Simulation summary

* Cu3P (P63/mmc): r2SCAN+rVV10 cell volume 93.84 Å³, number of atoms in the cell 8, volume per atom 11.73 Å³
* monoclinic indium monoselenide: r2SCAN+D3(BJ) cell volume (8 atoms) 214.8 Å³
* cubic LuAgZn2 (#225): PET-OMat-S (machine-learned potential) cell volume (16 atoms) 286.7 Å³
* orthorhombic Pb4SiGe3 (#25): SOGGA (remark: doubtful: it relaxed to a cell whose proportions differ from the given one's by over 8%) cell volume 230.3 Å³, number of formula units Z 1
* rhombohedral Hf2WGa3 (#166): PET-OMAD-S (machine-learned potential) cell volume (hexagonal axes, Z = 3) 301.2 Å³
* Ba2MgF6 (I4/mmm): OFR2 cell volume 259.5 Å³, number of formula units Z 2
* rhombohedral In6PAs5 (#146): PET-MAD-S 1.6 (machine-learned potential) cell volume (hexagonal axes, 36 atoms) 1006 Å³
* orthorhombic Sc4TaN5 (#71): r2SCAN+rVV10 cell volume (Z = 2) 220.0 Å³, volume per atom 11.00 Å³